Calculated properties

crystal & space group & system & functional & remark & thermopower at 600 K for a doping level of 1e+18 cm⁻³ [uV/K] & thermopower at 600 K for a doping level of 1e+19 cm⁻³ [uV/K] & thermopower at 600 K for a doping level of 1e+20 cm⁻³ [uV/K] & thermopower at 600 K for a doping level of 1e+21 cm⁻³ [uV/K] \\
\hline
yttrium molybdenum oxide Y₂Mo₃O₁₂ & No. 32 & p-type carriers & r2SCAN + spin-orbit coupling & The holes are so heavy that they may hop rather than move in bands, which the calculation assumes & 868 & 670 & 471 & 272 \\